Computed values

- EuMgSi (No. 189): r²SCAN total magnetic moment per formula unit 7.00 μB
- RhPtAg2Cd4 (No. 123): r²SCAN magnetic moment 0.00 μB per formula unit
- Zr5AgIn2 (No. 140): r²SCAN magnetic moment per formula unit 3.53 μB
- MgOs2O6 (No. 136): r²SCAN total spin moment 0.00 μB per formula unit
- CoIn2 (No. 70): r2SCAN+rVV10 (remark: the magnetic order is undecided) magnetic moment 0.00 μB/formula unit
- CoNi8CuSn2 (P3m1): r²SCAN (remark: another spin order may be lower) total magnetization 4.09 μB per formula unit
- Co2Pt3Mn4 (No. 12): TM (remark: another spin order may be lower) net magnetisation per formula unit 16.17 μ_B
- Pb2ThO4 (P4/nmm): r²SCAN magnetic moment 0.00 μB per formula unit
- cubic perovskite potassium nickel trifluoride: PBE+U (remark: in its own antiferromagnetic order) total magnetic moment 0.00 μB/formula unit
- CsNO3 (cesium nitrate) (No. 160): HSEsol magnetic moment per formula unit 0.00 μB
- La2NiGeO6 (No. 123): SCAN (remark: another spin order may be lower) total magnetic moment 1.90 μB/formula unit
- LuOs2 (No. 194): r²SCAN total spin moment 0.00 μB/formula unit
- Hg5Sn2F12 (No. 2): r2SCAN+rVV10 total spin moment 0.00 μB per formula unit
- Th4AlGe (No. 97): r2SCAN+rVV10 magnetic moment 0.00 μB/formula unit
- CaGa2O4 (calcium gallate) (No. 4): r²SCAN magnetic moment per formula unit 0.00 μB
- Ti2NbMn4Al (No. 123): r²SCAN net moment per formula unit 5.0 μB
- YMgSiH (Pnma): r2SCAN+rVV10 total spin moment 0.00 μB/formula unit
- Fe3Mn2Pt4Ni3 (No. 10): HSE (remark: not the ground state) total magnetic moment 22.22 μB per formula unit
- Zn4TeS3 (No. 160): r2SCAN+rVV10 total magnetic moment per formula unit 0.00 μB
- MgGa2GeO6 (No. 13): r²SCAN magnetic moment 0.00 μB per formula unit
- AgBiI4 (silver bismuth tetraiodide) (No. 74): r2SCAN+rVV10 magnetic moment 0.00 μB per formula unit
- MnNiPdO6 (No. 149): HISS (remark: another spin order may be lower) total magnetic moment 3.00 μB per formula unit
- ScFeGe (P-62m): GGA-PBE (remark: doubtful; other calculations of this phase find no net moment) net magnetic moment 1.82 μB/formula unit
- orthorhombic lanthanum ferrite: HSE magnetic moment 0.00 μB/formula unit
- Mg3VAu12 (No. 123): r²SCAN total spin moment 0.00 μB/formula unit
- ZnFeScO4 (R3m): r2SCAN+U+rVV10 total spin moment 0.00 μB per formula unit
- CoPt (No. 221): GGA-PBEsol (remark: another spin order may be lower) magnetic moment 2.33 μB/formula unit
- ErAsTe (Pnma): r²SCAN (remark: 4f moments left out) total spin moment 0.00 μB per formula unit
- Co2PtPd (P4/mmm): HSE (remark: doubtful: the cells may be in different spin or electronic states, so their differences needn't come from the stated change) total spin moment per formula unit 5.00 μB
- Cs2TlMoBr6 (No. 225): r2SCAN+U+rVV10 total magnetic moment per formula unit 0.00 μB
- Sr3IrN3 (No. 176): r²SCAN magnetic moment per formula unit 0.93 μB
- Cs2Mn3HfF12 (No. 166): PBE+U (remark: another spin order may be lower) net moment 5.00 μB/formula unit